Computed values

Pr$_{2}$InH$_{2}$ in I4/mmm, tetragonal was studied in r2SCAN meta-GGA, where its energy released on reaction with solid magnesium equals 0.22 eV per Mg atom and its mass of Mg taken up in step 1 relative to initial sample mass equals 6.1 %.